We ran GGA-PBEsol on the mercury zinc sulfide Hg3ZnS4 (space group #121) and found that its wavenumber of the lowest-lying optical phonon at the Brillouin zone centre (negative if imaginary) is 29.23 cm⁻¹.
We ran HSE12s on the Ta-Ir compound TaIr (space group #65) and found that its wavenumber of the lowest-lying optical phonon at the Brillouin zone centre (negative if imaginary) is 47.53 cm⁻¹.